Computed values

Within r2SCAN+rVV10, TaB(010)/Ag$_2$MoO$_4$(110) is found to have a shortest distance across the interface of 1.94 Å and a dipole-induced potential shift at the interface of -0.284 eV.
Within r2SCAN+rVV10, monoclinic MoO$_2$(010)/BaMg$_2$Bi$_2$(0001) is found to have a shortest distance across the interface of 1.96 Å.
Within r2SCAN+rVV10, Nb$_3$Si$_2$(110)/Pb$_2$ZrTiO$_6$(100) [perovskite (110)] is found to have a shortest distance across the interface of 1.71 Å and a dipole-induced potential shift at the interface of 0.561 eV.
Within r2SCAN+rVV10, Re(10$\bar{1}$0)/LiB$_3$O$_5$(210) is found to have a shortest distance across the interface of 2.15 Å and a dipole-induced potential shift at the interface of 0.944 eV.
Pm-3m TiIr3(100) on P-62m CaP(10-10) was studied in r2SCAN+rVV10, where its shortest distance across the interface equals 2.30 Å and its dipole-induced potential shift at the interface equals 1.90 eV.
I4/mmm In(001) on F-43m BeS(100), fit 2 was studied in r2SCAN+rVV10, where its shortest distance across the interface equals 2.52 Å and its dipole-induced potential shift at the interface equals -0.803 eV.
Within r2SCAN+rVV10, PtSb(10$\bar{1}$0)/CdP$_2$(100) is found to have a shortest distance across the interface of 2.57 Å and a dipole-induced potential shift at the interface of 0.57 eV.
FePt(001)/As$_2$Te$_3$(201) was studied in r2SCAN+rVV10, where its shortest distance across the interface equals 2.33 Å and its dipole-induced potential shift at the interface equals -0.0552 eV.
Rh(111)/SiB$_3$(110) was studied in r2SCAN+rVV10, where its shortest distance across the interface equals 2.04 Å and its dipole-induced potential shift at the interface equals 1.07 eV.
Pr(0001)/CaF$_2$(111) was studied in r2SCAN+rVV10, where its shortest distance across the interface equals 2.54 Å and its dipole-induced potential shift at the interface equals 1.37 eV.
trigonal GeO$_2$(10$\bar{1}$1)/Li$_2$CN$_2$(101) was studied in r2SCAN+rVV10, where its shortest distance across the interface equals 1.79 Å.
Within r2SCAN+rVV10, ThRh$_3$(110)/TiNiSn(110) is found to have a shortest distance across the interface of 2.34 Å and a dipole-induced potential shift at the interface of -0.24 eV.
TiGe$_2$(001)/Zr$_2$N$_2$S(0001) was studied in r2SCAN+rVV10, where its shortest distance across the interface equals 1.95 Å and its dipole-induced potential shift at the interface equals -0.20 eV.
Within r2SCAN+rVV10, Immm V3B4(001) on P21/c Ba2Bi2O5(100) is found to have a shortest distance across the interface of 1.71 Å and a dipole-induced potential shift at the interface of 0.48 eV.
Within r2SCAN+rVV10, YCu$_5$(0001)/RbCaF$_3$(110) is found to have a shortest distance across the interface of 2.13 Å and a dipole-induced potential shift at the interface of 0.929 eV.
LiGa(111)/SiO$_2$(110) [I$\bar{4}$2d] was studied in r2SCAN+rVV10, where its shortest distance across the interface equals 1.80 Å.
Within r2SCAN+rVV10, GaPO$_4$(0001)/KNO$_3$(11$\bar{2}$0) is found to have a shortest distance across the interface of 1.86 Å.
I4/mcm Ir3Si(001) on Fm-3m CaF2(110) was studied in r2SCAN+rVV10, where its shortest distance across the interface equals 2.25 Å and its dipole-induced potential shift at the interface equals 1.45 eV.
Fm-3m TaN(100) on I4/mmm SnF4(001) was studied in r2SCAN+rVV10, where its shortest distance across the interface equals 1.92 Å and its dipole-induced potential shift at the interface equals -3.75 eV.
Ti(10$\bar{1}$0)/PbZrO$_3$(011) was studied in r2SCAN+rVV10, where its shortest distance across the interface equals 1.80 Å and its dipole-induced potential shift at the interface equals 0.15 eV.
Within r2SCAN+rVV10, ZrN(100)/cubic C(100), fit 4 is found to have a shortest distance across the interface of 2.09 Å.
Within r2SCAN+rVV10, TaSi$_2$(10$\bar{1}$0)/BaMgF$_4$(010) is found to have a shortest distance across the interface of 2.17 Å and a dipole-induced potential shift at the interface of 0.922 eV.
TaSi$_2$(0001)/hexagonal BN(0001) was studied in r2SCAN+rVV10, where its shortest distance across the interface equals 2.86 Å and its dipole-induced potential shift at the interface equals 0.738 eV.
Pbcn W2C(111) on I-42d SiO2(001) was studied in r2SCAN+rVV10, where its shortest distance across the interface equals 1.86 Å and its dipole-induced potential shift at the interface equals -4.52 eV.